{"formula": "Pd2Nb5(100) surface", "sg": "I4/mmm", "case": "4.9 Å thick layer", "xc": "PBEsol+DMFT", "Sommerfeld parameter γ [mJ/(mol K²)]": 14.042}
{"formula": "Ru5VNb4", "sg": "P4/mmm", "xc": "r²SCAN", "convex hull distance ΔE_hull [meV per atom]": 67, "crystal binding energy relative to isolated atoms [eV/atom]": 6.44, "total DOS at the Fermi energy [per eV per atom]": 0.98, "bare Sommerfeld coefficient [mJ/(mol K²)]": 23.2, "theoretical density [g/cm³]": 10.06}
{"formula": "Ni4CaB4", "sg": "P42/n", "xc": "r²SCAN", "convex hull distance ΔE_hull [meV per atom]": 51, "crystal binding energy relative to isolated atoms [eV/atom]": 5.40, "total DOS at the Fermi energy [per eV per atom]": 0.44, "bare Sommerfeld coefficient [mJ/(mol K²)]": 9.36, "theoretical density [g/cm³]": 5.65}
{"formula": "Ni4P3O12", "sg": "P21/c", "xc": "r²SCAN+U, harmonic, at constant volume", "phonon heat capacity at 298 K in the harmonic approximation (r2SCAN+U) [J/(mol K)]": 319}
{"formula": "Ga4Pd2Sr3", "sg": "C2/m", "xc": "r²SCAN", "convex hull distance ΔE_hull [meV per atom]": 46, "crystal binding energy relative to isolated atoms [eV/atom]": 3.41, "total DOS at the Fermi energy [per eV per atom]": 0.56, "bare Sommerfeld coefficient [mJ/(mol K²)]": 11.79, "theoretical density [g/cm³]": 5.61}
{"formula": "Ir3RuTh2Si4", "sg": "P-4m2", "xc": "r²SCAN", "convex hull distance ΔE_hull [meV per atom]": 0.0, "crystal binding energy relative to isolated atoms [eV/atom]": 6.95, "total DOS at the Fermi energy [per eV per atom]": 0.42, "bare Sommerfeld coefficient [mJ/(mol K²)]": 9.8, "theoretical density [g/cm³]": 12.02, "E_form (SOC) [eV/atom]": -1.128}
{"formula": "Au3Ba", "sg": "Pmmm", "xc": "r²SCAN", "convex hull distance ΔE_hull [meV per atom]": 40, "crystal binding energy relative to isolated atoms [eV/atom]": 3.69, "total DOS at the Fermi energy [per eV per atom]": 0.24, "bare Sommerfeld coefficient [mJ/(mol K²)]": 2.32, "theoretical density [g/cm³]": 10.85, "E_form (SOC) [eV/atom]": -0.600}
{"formula": "Co3Ge2", "sg": "R-3m", "xc": "r²SCAN", "convex hull distance ΔE_hull [meV per atom]": 59, "crystal binding energy relative to isolated atoms [eV/atom]": 4.41, "total DOS at the Fermi energy [per eV per atom]": 0.38, "bare Sommerfeld coefficient [mJ/(mol K²)]": 4.50, "theoretical density [g/cm³]": 8.24}
{"formula": "NiTa7", "sg": "I4/mmm", "xc": "PBEsol+DMFT", "Sommerfeld parameter γ [mJ/(mol K²)]": 12.792}
{"formula": "FeOTe", "sg": "Cmmm", "xc": "r²SCAN", "convex hull distance ΔE_hull [meV per atom]": 214, "crystal binding energy relative to isolated atoms [eV/atom]": 4.02, "total DOS at the Fermi energy [per eV per atom]": 0.51, "bare Sommerfeld coefficient [mJ/(mol K²)]": 3.57, "theoretical density [g/cm³]": 6.49, "E_form (SOC) [eV/atom]": -0.760}
{"formula": "CdZnTe2", "sg": "P3m1", "xc": "r²SCAN+rVV10", "50 K vibrational entropy [J/(mol K)]": 35.2, "100 K vibrational entropy [J/(mol K)]": 79.6, "200 K vibrational entropy [J/(mol K)]": 140.0, "298 K vibrational entropy [J/(mol K)]": 178.0, "600 K vibrational entropy [J/(mol K)]": 246.8, "1000 K vibrational entropy [J/(mol K)]": 297.2}
{"formula": "Mg2InBi2", "sg": "P21/m", "xc": "r²SCAN+rVV10", "convex hull distance ΔE_hull [meV per atom]": 55, "crystal binding energy relative to isolated atoms [eV/atom]": 2.44, "total DOS at the Fermi energy [per eV per atom]": 0.27, "bare Sommerfeld coefficient [mJ/(mol K²)]": 3.25, "theoretical density [g/cm³]": 6.98, "E_form (SOC) [eV/atom]": -0.151}
{"formula": "MnTiSb", "sg": "P4/nmm", "case": "shear strain of +1.12% between the [001] and [100] directions", "xc": "PBEsol+DMFT", "Sommerfeld parameter γ [mJ/(mol K²)]": 5.286}
{"formula": "Cu2Co5Ru", "sg": "P-6m2", "case": "shear strain of +3.38% between the [11-20] and [0001] directions", "xc": "PBEsol+DMFT", "Sommerfeld parameter γ [mJ/(mol K²)]": 82.08}
{"formula": "ZnPSeS2", "sg": "C2/m", "xc": "r²SCAN+rVV10", "heat capacity at 50 K and constant volume [J/(mol K)]": 33.0, "heat capacity at 100 K and constant volume [J/(mol K)]": 67.0, "heat capacity at 200 K and constant volume [J/(mol K)]": 97.5, "heat capacity at 298 K and constant volume [J/(mol K)]": 109.5, "heat capacity at 600 K and constant volume [J/(mol K)]": 120.5, "heat capacity at 1000 K and constant volume [J/(mol K)]": 123.0}
{"formula": "PuO3", "sg": "Pm-3m", "xc": "r²SCAN", "convex hull distance ΔE_hull [meV per atom]": 231, "crystal binding energy relative to isolated atoms [eV/atom]": 5.40, "total DOS at the Fermi energy [per eV per atom]": 0.60, "bare Sommerfeld coefficient [mJ/(mol K²)]": 5.64, "theoretical density [g/cm³]": 7.08, "E_form (SOC) [eV/atom]": -2.594}
{"formula": "Al6CoGe2", "sg": "P-62c", "xc": "PBEsol+DMFT", "Sommerfeld parameter γ [mJ/(mol K²)]": 15.687}
{"formula": "IrPt2Sn4", "sg": "R-3m", "xc": "r²SCAN", "convex hull distance ΔE_hull [meV per atom]": 50, "crystal binding energy relative to isolated atoms [eV/atom]": 4.93, "total DOS at the Fermi energy [per eV per atom]": 0.33, "bare Sommerfeld coefficient [mJ/(mol K²)]": 5.39, "theoretical density [g/cm³]": 11.93, "E_form (SOC) [eV/atom]": -0.398}
{"formula": "Al2PtRh", "sg": "Pmmm", "xc": "PBEsol+DMFT", "Sommerfeld parameter γ [mJ/(mol K²)]": 2.648}
{"formula": "MgNi3In2", "sg": "Cmmm", "xc": "r²SCAN", "convex hull distance ΔE_hull [meV per atom]": 55, "crystal binding energy relative to isolated atoms [eV/atom]": 3.56, "total DOS at the Fermi energy [per eV per atom]": 0.51, "bare Sommerfeld coefficient [mJ/(mol K²)]": 7.14, "theoretical density [g/cm³]": 8.12}
{"formula": "SnCoHf2", "sg": "P21/m", "xc": "PBEsol+DMFT", "Sommerfeld parameter γ [mJ/(mol K²)]": 9.216}
{"formula": "MgCa2Se3", "sg": "P-3m1", "xc": "r²SCAN", "standard entropy at 298.15 K [J/(mol K)]": 205.20}
{"formula": "Ni3Ba", "sg": "R-3m", "xc": "r²SCAN", "convex hull distance ΔE_hull [meV per atom]": 32, "crystal binding energy relative to isolated atoms [eV/atom]": 3.98, "total DOS at the Fermi energy [per eV per atom]": 0.64, "bare Sommerfeld coefficient [mJ/(mol K²)]": 6.04, "theoretical density [g/cm³]": 6.77}
{"formula": "VTi3S3Se5", "sg": "P3m1", "xc": "PBEsol+DMFT", "Sommerfeld parameter γ [mJ/(mol K²)]": 17.32}
{"formula": "ErAsTe", "sg": "Pnma", "xc": "r²SCAN", "50 K vibrational entropy [J/(mol K)]": 15.3, "100 K vibrational entropy [J/(mol K)]": 46.8, "200 K vibrational entropy [J/(mol K)]": 91.8, "298 K vibrational entropy [J/(mol K)]": 120.3, "600 K vibrational entropy [J/(mol K)]": 171.6, "1000 K vibrational entropy [J/(mol K)]": 209.7}
{"formula": "γ2-Al8Mn5", "xc": "r²SCAN", "heat capacity at 50 K and constant volume [J/(mol K)]": 42, "heat capacity at 100 K and constant volume [J/(mol K)]": 146, "heat capacity at 200 K and constant volume [J/(mol K)]": 254, "heat capacity at 298 K and constant volume [J/(mol K)]": 289, "heat capacity at 600 K and constant volume [J/(mol K)]": 315, "heat capacity at 1000 K and constant volume [J/(mol K)]": 321}
{"formula": "Ti2Ge3Si", "sg": "C2221", "xc": "r²SCAN", "convex hull distance ΔE_hull [meV per atom]": 77, "crystal binding energy relative to isolated atoms [eV/atom]": 4.69, "total DOS at the Fermi energy [per eV per atom]": 0.35, "bare Sommerfeld coefficient [mJ/(mol K²)]": 4.98, "theoretical density [g/cm³]": 6.16}
{"formula": "47SnO2-30ZnO-23ZrO2 glass (mol%)", "xc": "r²SCAN+rVV10", "remark": "a learned potential made the glass", "phonon entropy at room temperature [k_B per atom]": 2.44, "energy of zero-point motion [meV per atom]": 65.8}
{"formula": "Zn3Pd4Sc", "sg": "R-3m", "xc": "r²SCAN", "convex hull distance ΔE_hull [meV per atom]": 18, "crystal binding energy relative to isolated atoms [eV/atom]": 3.79, "total DOS at the Fermi energy [per eV per atom]": 0.47, "bare Sommerfeld coefficient [mJ/(mol K²)]": 8.88, "theoretical density [g/cm³]": 9.35}
{"formula": "amorphous Sn53In35Zn12 oxide", "xc": "r²SCAN+rVV10", "remark": "a learned potential made the glass", "phonon entropy at room temperature [k_B per atom]": 2.51, "energy of zero-point motion [meV per atom]": 65.0}
{"formula": "AuAgPdLa", "sg": "R3m", "xc": "r²SCAN", "convex hull distance ΔE_hull [meV per atom]": 61, "crystal binding energy relative to isolated atoms [eV/atom]": 4.19, "total DOS at the Fermi energy [per eV per atom]": 0.37, "bare Sommerfeld coefficient [mJ/(mol K²)]": 3.48, "theoretical density [g/cm³]": 10.24, "E_form (SOC) [eV/atom]": -0.612}
{"formula": "NiTaGe2", "sg": "P4/mmm", "xc": "PBEsol+DMFT", "Sommerfeld parameter γ [mJ/(mol K²)]": 10.476}